MgZn2S3 (Cmc21)
functional: Boltzmann equation in the hybrid HSE06
off-diagonal fraction κ_OD/κ_L at room temperature from phonon Boltzmann transport at the HSE06 level: 0.93 %
κ_L anisotropy (max/min) at room temperature from the HSE06 phonon BTE: 1.16
κ_L along the lowest-κ direction at room temperature (HSE06, BTE): 14.44 W/(m K)
phonon ⟨Γ/ω⟩ at room temperature (HSE06, BTE): 1.27 %
orientationally averaged κ_ph at room temperature from the BTE with HSE06 force constants: 15.52 W/(m K)
orientation-averaged phonon thermal conductivity at room temperature for a crystallite size of 20 nm, calculated with the HSE06 hybrid functional: 2.83 W/(m K)